| Compound | Symmetry | Functional | Remark | Result |
|---|---|---|---|---|
| Mn3Ga | Pm-3n | DFT-PBE | another spin order may be lower | total magnetic moment 0.80 μB per formula unit |
| Ca3Mn4Bi4Te | R-3m | r2SCAN+rVV10 | - | net moment per formula unit 0.00 μB |
| MnPtPd2Co4 | Pmmm | DFT-PBE | another spin order may be lower | net magnetic moment 11.5 μB per formula unit |
| Cd2Al2Te5 | P1 | DFT-r2SCAN | - | total spin moment 0.00 μB per formula unit |